Computed values

lithium monoboride (LiB) (space group R-3m) was studied in r2SCAN+rVV10, where its barrier height for layer gliding equals 0.82 meV/Å² and its interlayer slip barrier (harder-to-shear interface if there are two) equals 0.82 meV/Å².
Within r2SCAN+rVV10, LiBiO2 (space group P-3m1) is found to have a barrier height for layer gliding of 41.32 meV/Å² and an interlayer slip barrier (harder-to-shear interface if there are two) of 41.32 meV/Å².
gamma-GeSe (space group P63mc) was studied in r2SCAN+D4, where its barrier height for layer gliding equals 1.19 meV/Å².
Within r2SCAN+D4, 3R-molybdenum disulfide is found to have a barrier height for layer gliding of 1.58 meV/Å² and an interlayer slip barrier (harder-to-shear interface if there are two) of 1.58 meV/Å².
Within r2SCAN+D4, Pt2TeSeS2 (space group Pmc21) is found to have a barrier height for layer gliding of 2.96 meV/Å².
Within optB86b-vdW, SnSe2 (space group P-3c1) is found to have a barrier height for layer gliding of 0.55 meV/Å² and an interlayer slip barrier (harder-to-shear interface if there are two) of 0.55 meV/Å².